DFT results

| Crystal | Space group | Case | Theory | Remark | Result |
|---|---|---|---|---|---|
| B2AsP | P-4m2, #115 | B vacancy defect (v_{B}) | r2SCAN with HSE06 band edges | further charges may be stable | number of unpaired electrons (q = -2) 1 |
| wadeite (K2ZrSi3O9) | - | Al substituting for Si (Al_{Si}) | r2SCAN with HSE06 band edges | further charges may be stable | number of unpaired electrons (q = 0) 1; number of unpaired electrons (q = -1) 0.00 |
| Sb2TeSe2 | R3m | Mn on Sb's site, site 3a at 0 0 0.21 | r2SCAN+rVV10 with HSE06 band edges | further charges may be stable | number of unpaired electrons (q = -1) 5 |
| m-ZrO2 | - | Zr vacancy defect (v_{Zr}) | r2SCAN with HSE06 band edges | - | number of unpaired electrons (q = -2) 0.00; number of unpaired electrons (q = -4) 0.00 |
| alpha-PbO | P4/nmm, #129 | C substituting for O (C_{O}) | r2SCAN+rVV10 with HSE06 band edges | further charges may be stable | number of unpaired electrons (q = +4) 0.00; number of unpaired electrons (q = +3) 1; number of unpaired electrons (q = -1) 1; number of unpaired electrons (q = -2) 0.00 |
| Ba(NO3)Cl | Pnma, #62 | F substituting for O (F_{O}), on the 8d position, fractional coordinates 0.07, 0.55, 0.35 | r2SCAN with HSE06 band edges | further charges may be stable | number of unpaired electrons (q = +1) 0.00; number of unpaired electrons (q = 0) 1; number of unpaired electrons (q = -1) 0.00 |
| InAl3P4 | P-43m | Ce on In's site | r2SCAN with HSE06 band edges | - | number of unpaired electrons (q = +1) 0.00; number of unpaired electrons (q = 0) 1 |
| LiNb3O8 | Cmcm, #63 | Cl substituting for O (Cl_{O}), multiplicity 4, Wyckoff letter c, fractional position 0, 0.92, 0.25 | r2SCAN with HSE06 band edges | further charges may be stable | number of unpaired electrons (q = +1) 0.00; number of unpaired electrons (q = 0) 1 |
| InGa2N3 | Cmc2_1, #36 | N-on-Ga antisite defect (N_{Ga}) | r2SCAN with HSE06 band edges | - | number of unpaired electrons (q = +2) 0.00; number of unpaired electrons (q = +1) 1; number of unpaired electrons (q = 0) 0.00 |
| BiSb3Te6 | Cm, #8 | Te-on-Sb antisite defect (Te_{Sb}), 2a site at (0.5, 0, 0.5) | r2SCAN+rVV10 with HSE06 band edges | - | number of unpaired electrons (q = +1) 0.00; number of unpaired electrons (q = 0) 1; number of unpaired electrons (q = -1) 0.00 |
| wurtz-kesterite Li2ZnSnSe4 | - | Cu substituting for Zn (Cu_{Zn}) | r2SCAN with HSE06 band edges | - | number of unpaired electrons (q = 0) 1; number of unpaired electrons (q = -1) 0.00 |
| cubic spinel Ge3N4 | - | Si substituting for N (Si_{N}) | r2SCAN with HSE06 band edges | - | number of unpaired electrons (q = +3) 0.00; number of unpaired electrons (q = +2) 1; number of unpaired electrons (q = +1) 0.00; number of unpaired electrons (q = 0) 1; number of unpaired electrons (q = -1) 0.00 |
| Cu6TaNbSe8 | F-43m | F on Se's site, site 16e at 0.12 0.12 0.12 | r2SCAN with HSE06 band edges | - | number of unpaired electrons (q = +1) 0.00; number of unpaired electrons (q = 0) 1; number of unpaired electrons (q = -1) 0.00 |
| Ba2Sn3O8 | C2/m | La on Ba's site | r2SCAN with HSE06 band edges | further charges may be stable | number of unpaired electrons (q = +1) 0.00; number of unpaired electrons (q = 0) 1 |
| Ba3Al4O9 | P-1 | O vacancy, site 2i at 0.04 0.79 0.37 | r2SCAN with HSE06 band edges | further charges may be stable | number of unpaired electrons (q = +2) 0.00; number of unpaired electrons (q = +1) 1; number of unpaired electrons (q = 0) 0.00 |
| Ca3SeS2 | P-3m1, #164 | Li substituting for Ca (Li_{Ca}), 2d site at (1/3, 2/3, 0.33) | r2SCAN with HSE06 band edges | further charges may be stable | number of unpaired electrons (q = 0) 1; number of unpaired electrons (q = -1) 0.00 |